Compound; Space group; Functional; Result
Ta3Ge2; P4/mbm; r2SCAN+SOC; volume of the conventional unit cell (Z = 2) 164.6 Å³
Cu3Au-type Ir3V; -; MACE-MPA-0 (machine-learned potential); volume of the unit cell (4 atoms) 56.61 Å³
VCa2O4; Pbam, No. 55; PET-OMat-S (machine-learned potential); "unit cell volume 172.8 Å³; number of atoms in the cell 14"
CuLa3Cl3; Pm-3m, No. 221; r2SCAN+rVV10; "unit cell volume 203.3 Å³; number of formula units Z 1"
BaCa2Ta3O9; P-3m1; SevenNet-l3i5 (machine-learned potential); "volume of the unit cell 201.7 Å³; number of formula units Z 1"
AlPt3; P-6m2, No. 187; SCAN; "cell volume V (Z = 1) 58.24 Å³; volume per atom 14.56 Å³"
TiAu2Al; Fm-3m; DFT (r2SCAN); "volume of the unit cell 263.4 Å³; number of formula units Z 4"
Pu3CuRb2O12; P-1, No. 2; r2SCAN+U; "unit cell volume 310.3 Å³; number of atoms in the cell 18; volume per atom 17.24 Å³"
BaSrMgWO6; F-43m; DFT (r2SCAN); "unit cell volume 514.4 Å³; number of formula units Z 4"
In4SiGe3O14; R-3m, No. 166; DFT (r2SCAN); "unit cell volume (hexagonal axes) 676.6 Å³; number of formula units Z 3"
LaSi3; Pmmn, No. 59; SOGGA; cell volume (8 atoms) 149.3 Å³
MoWCSi; Pmm2, No. 25; vdW-DF2; "volume of the unit cell 55.42 Å³; number of atoms in the cell 4"
Ag3Pt; Pm-3m, No. 221; DFT (r2SCAN); "cell volume V 66.64 Å³; number of atoms in the cell 4; volume per atom 16.66 Å³"
Sr3Cr2O6; I4/mmm; DFT-PBEsol; cell volume V (Z = 2) 290.3 Å³
Pb5Bi2O8; I4/mmm; r2SCAN+rVV10; cell volume V (30 atoms) 567.6 Å³
Sm-type thulium; -; DFT (r2SCAN); conventional cell volume (hexagonal axes, 9 atoms) 272.6 Å³